Calculated properties

Crystal, Space group, Functional, Electric field gradient V_zz at Zn [×10²¹ V/m²], η_Q(Zn), Zn quadrupolar coupling magnitude [MHz], Position of the highest-frequency peak in the zinc NQR spectrum [MHz]
CaAuZn, Imm2, DFT (r2SCAN), 3.31, 0.19, 9.75, 2.90